Calculated properties

According to r2SCAN+rVV10 shifted to the HSE06 gap, C17H13NO4Ti (P21) has a photon energy hν at the 1 per micron onset of direct absorption of 3.61 eV, a calculated absorption onset relative to the band gap of 0.00 eV, a photon energy hν at the 10 per micron onset of direct absorption of 3.67 eV, a direct absorption coefficient at 589 nm of 0.00 per μm and a theoretical maximum power conversion efficiency of a 0.5 μm thick solar cell from direct absorption of 0.9 %.

At the r2SCAN shifted to the HSE06 gap level, Al2 B2 Na2 O7 (P$\bar{3}$1c, #163) shows a photon energy hν at the 1 per micron onset of direct absorption of 6.87 eV, a calculated absorption onset relative to the band gap of 0.77 eV, a photon energy hν at the 10 per micron onset of direct absorption of 7.75 eV, a direct absorption coefficient at 589 nm of 0.00 per μm and a theoretical maximum power conversion efficiency of a 0.5 μm thick solar cell from direct absorption of 0.0 %.

According to r2SCAN shifted to the HSE06 gap, Cs2NpO2F4 (C2/m) has a photon energy hν at the 1 per micron onset of direct absorption of 6.48 eV, a calculated absorption onset relative to the band gap of 2.25 eV, a photon energy hν at the 10 per micron onset of direct absorption of 6.63 eV, a direct absorption coefficient at 589 nm of 0.00 per μm and a theoretical maximum power conversion efficiency of a 0.5 μm thick solar cell from direct absorption of 0.0 %.

At the r2SCAN+rVV10 shifted to the HSE06 gap level, C$_{15}$H$_{12}$Br$_{2}$O$_{3}$ (P$\bar{1}$, #2) shows a photon energy hν at the 1 per micron onset of direct absorption of 3.73 eV, a calculated absorption onset relative to the band gap of 0.01 eV, a photon energy hν at the 10 per micron onset of direct absorption of 3.85 eV, a direct absorption coefficient at 589 nm of 0.00 per μm and a theoretical maximum power conversion efficiency of a 0.5 μm thick solar cell from direct absorption of 0.5 %.

According to r2SCAN+U shifted to the HSE06 gap, F15 Mn1 Na5 Zr2 (Cmcm, #63) has a photon energy hν at the 1 per micron onset of direct absorption of 6.92 eV, a calculated absorption onset relative to the band gap of 1.45 eV, a photon energy hν at the 10 per micron onset of direct absorption of 8.64 eV, a direct absorption coefficient at 589 nm of 0.00 per μm and a theoretical maximum power conversion efficiency of a 0.5 μm thick solar cell from direct absorption of 0.0 %.

At the r2SCAN+rVV10 shifted to the HSE06 gap level, C4 I2 O4 Ru1 (C2/c, #15) shows a photon energy hν at the 1 per micron onset of direct absorption of 3.38 eV, a calculated absorption onset relative to the band gap of 0.03 eV, a photon energy hν at the 10 per micron onset of direct absorption of 3.51 eV, a direct absorption coefficient at 589 nm of 0.00 per μm and a theoretical maximum power conversion efficiency of a 0.5 μm thick solar cell from direct absorption of 1.8 %.

According to r2SCAN shifted to the HSE06 gap, NaPO2F2 (P-1) has a photon energy hν at the 1 per micron onset of direct absorption of 7.82 eV, a calculated absorption onset relative to the band gap of 0.60 eV, a photon energy hν at the 10 per micron onset of direct absorption of 9.27 eV, a direct absorption coefficient at 589 nm of 0.00 per μm and a theoretical maximum power conversion efficiency of a 0.5 μm thick solar cell from direct absorption of 0.0 %.

At the r2SCAN shifted to the HSE06 gap level, Hf3 K10 Mo12 O48 Pb1 (R$\bar{3}$, #148) shows a photon energy hν at the 1 per micron onset of direct absorption of 4.14 eV, a calculated absorption onset relative to the band gap of 0.08 eV, a photon energy hν at the 10 per micron onset of direct absorption of 4.66 eV, a direct absorption coefficient at 589 nm of 0.00 per μm and a theoretical maximum power conversion efficiency of a 0.5 μm thick solar cell from direct absorption of 0.0 %.